{"compound": "cesium manganese iron bromide CsMnFe₂Br₈", "space_group": "Cm, #8", "method": "r2SCAN+U+rVV10", "nearest-neighbour bond length d(Fe–Br) [angstrom]": 2.33, "nearest-neighbour bond length d(Mn–Br) [angstrom]": 2.59, "nearest-neighbour bond length d(Cs–Br) [angstrom]": 3.56}